Calculated properties

rigid-ion Morse (force field) gives the magnesium zinc oxide MgZnO₂ [Cm] a unit cell volume of 189.5 Å³, a number of formula units Z of 4 and a volume per atom of 11.84 Å³.

r2SCAN gives strontium germanate [P2₁2₁2₁] a unit-cell volume (Z = 4) of 299.8 Å³ and a volume per atom of 14.99 Å³.

r2SCAN+rVV10 gives C₆H₁₈Cl₄P₂W [P2₁/c] a unit cell volume of 713.6 Å³ and a number of atoms in the cell of 62.

MACE-MPA-0 (machine-learned potential) gives Nb3W2Mo [P3m1] a conventional cell volume (Z = 1) of 101.7 Å³ and a volume per atom of 16.95 Å³.

PET-OMAD-S (machine-learned potential) predicts that ScTa2NbRe2 [Cm] has a cell volume V of 211.6 Å³, a number of atoms in the cell of 12 and a volume per atom of 17.64 Å³.

r2SCAN+rVV10 predicts that the tungsten copper arsenide WCu₃As₄ [P6̄m2] has a conventional cell volume (8 atoms) of 129.5 Å³.

r2SCAN gives the cadmium nickel oxide Cd₂NiO₄ [Fd3̄m] a unit cell volume (56 atoms) of 708.4 Å³.

PET-OMAD-S (machine-learned potential) gives the strontium copper oxide SrCu₂O₂ [I4₁/amd] a cell volume V of 285.1 Å³, a number of formula units Z of 4 and a volume per atom of 14.25 Å³.

r2SCAN predicts that the potassium actinium osmium selenide KAc₂OsSe₆ [Fm3̄m] has a cell volume V (40 atoms) of 1127 Å³.

PET-OMat-S (machine-learned potential) gives HfCuSi2 [P4/nmm] a unit cell volume (Z = 2) of 122.1 Å³.

SevenNet-l3i5 (machine-learned potential) predicts that Mn2AuZn [P4/mmm] (remark: doubtful: it relaxed to a cell whose proportions differ from the given one's by over 8%) has a cell volume of 62.99 Å³ and a number of formula units Z of 1.

SG4 predicts that Hg₂Tl₄SeS [P2/m] has a unit cell volume of 225.2 Å³, a number of formula units Z of 1 and a volume per atom of 28.15 Å³.

SevenNet-l3i5 (machine-learned potential) gives Ga₂SiSe [I4̄2d] a unit-cell volume of 395.0 Å³ and a number of atoms in the cell of 16.

PBEsol predicts that Ca2C3 [Pnnm] has a unit cell volume (10 atoms) of 165.9 Å³.

r2SCAN predicts that SrMg₂TeO₆ [C2/m] has a unit cell volume (Z = 2) of 281.0 Å³.

r2SCAN predicts that the lanthanum platinum zinc arsenide La₂Pt₄ZnAs₃ [P4̄m2] has a cell volume V (10 atoms) of 195.1 Å³.

r2SCAN predicts that NaLi₂VS₂Se₂ [Cmm2] has a unit cell volume of 505.8 Å³ and a number of formula units Z of 2.

PBEsol predicts that the Cr-Co compound CrCo₅ [Amm2] (remark: doubtful) has a cell volume V (Z = 2) of 122.9 Å³.

r2SCAN+rVV10 predicts that Ag₂MnSiSe₄ [I4̄2m] has a volume of the conventional unit cell of 391.0 Å³, a number of formula units Z of 2 and a volume per atom of 24.44 Å³.

LAK predicts that D019 titanium trialuminide has a conventional cell volume (8 atoms) of 126.2 Å³.

rev-vdW-DF2 gives Bi₄Te₅S [R3̄m] a cell volume V (hexagonal axes) of 999.6 Å³, a number of formula units Z of 3 and a volume per atom of 33.32 Å³.

r2SCAN+SOC predicts that the Zr-Hf-Ru compound ZrHf₂Ru [P4mm] has a unit cell volume of 78.72 Å³, a number of formula units Z of 1 and a volume per atom of 19.68 Å³.

PET-OMat-S (machine-learned potential) gives the molybdenum carbide Mo₆C₅ [C2/m] a unit-cell volume (Z = 2) of 240.2 Å³ and a volume per atom of 10.92 Å³.

vdW-DF3-opt2 gives matlockite-type yttrium oxychloride a unit-cell volume (Z = 2) of 100.0 Å³ and a volume per atom of 16.67 Å³.